DFT results

Task: estimate the PBEsol result for monoclinic YO₂ [C2/m, monoclinic].
Answer: frequency of the lowest Γ-point optical mode (negative values denote imaginary frequencies) 138.0 cm⁻¹, average lattice thermal conductivity at 300 K 17.00 W m-1 K-1 and mean phonon thermal conductivity κ_ph at 300 K, excluding phonon-isotope scattering 17.00 W m-1 K-1

Q: What does PBEsol give for CoNi2Si6 [Cmcm]?
A: The volume is 13 Å3/atom.

Task: estimate the r2SCAN result for tetragonal YCoC [P4₂/mmc, tetragonal] (at 300 K).
Answer: median speed of heat-carrying phonons along the lowest-κ direction 1.6 km s⁻¹ and median τ of heat-carrying phonons along the direction of lowest κ 28 ps

Task: estimate the DD-PBE0 result for tetragonal Zn₅STe₄ [I4̄, tetragonal].
Answer: computed band gap E_g 1.9 eV

Q: What does PBEsol + spin-orbit coupling give for rhombohedral Ta₃C₂ [R3̄m, rhombohedral]?
A: The electrical resistivity at 300 K is 14 uOhm cm.

Task: estimate the HSE06 + spin-orbit coupling result for an In₀.₁₈₇₅Al₀.₀₆₂₅Ga₀.₇₅As/In₀.₁₂₅Ga₀.₈₇₅As₀.₇₅Sb₀.₂₅ heterostructure on GaAs(001).
Answer: conduction band offset (In₀.₁₂₅Ga₀.₈₇₅As₀.₇₅Sb₀.₂₅ relative to In₀.₁₈₇₅Al₀.₀₆₂₅Ga₀.₇₅As) 0.0559 eV, valence band offset (In₀.₁₈₇₅Al₀.₀₆₂₅Ga₀.₇₅As relative to In₀.₁₂₅Ga₀.₈₇₅As₀.₇₅Sb₀.₂₅) -0.424 eV, computed energy gap of In₀.₁₈₇₅Al₀.₀₆₂₅Ga₀.₇₅As 1.12 eV and computed energy gap of In₀.₁₂₅Ga₀.₈₇₅As₀.₇₅Sb₀.₂₅ 0.754 eV

Q: What does r2SCAN give for tetragonal Mn₂AlB₂ [P4/mbm, tetragonal]?
A: The CIELAB lightness L* is 77, the a* is -2, the yellowness (b*) is 7 and the C* value in CIELAB color space is 7.

Q: What does r2SCAN give for orthorhombic CoRhPd [Cmcm, orthorhombic]?
A: The worst-axis ρ_0λ is 15.3 ×10⁻¹⁶ Ω m² and the current spin polarisation P is 31 %.

Task: estimate the PET-OMAD-S+D3(BJ) (machine-learned potential) result for Ta2SnO6 [C2/c] (+2% uniaxial strain along [010], other dimensions held).
Answer: elastic strain energy 3.279 meV/atom and uniaxial tensile stress (negative in compression) 4.101 GPa

Task: estimate the r2SCAN with HSE06 band edges result for O-site Cl (Cl_{O}) in β-B₂O₃ [Cmc2₁, orthorhombic] (site 4a at 0 0.25 0.93, in the growth that favours it most) (remark: further charges may be stable).
Answer: formation energy E_f of the defect with charge +1 for a Fermi level at the top of the valence band -1.83 eV and formation energy E_f of the defect with charge -1 for a Fermi level at the top of the valence band 10.49 eV

Task: estimate the HSE06 result for orthorhombic WMoS₄ [Amm2, orthorhombic].
Answer: clamped-ion dielectric permittivity ε(∞) 10.6, index of refraction 3.25, n_max − n_min 1.426, R (below E_g) 0.280 and electronic polarizability 20.0 Å³ per formula unit

Q: What does SevenNet-0 (machine-learned potential) give for a (010)-oriented surface of monoclinic CsCuAs [C2/m, monoclinic] (6.2 Å film)?
A: The surface energy is 0.3 J/m2.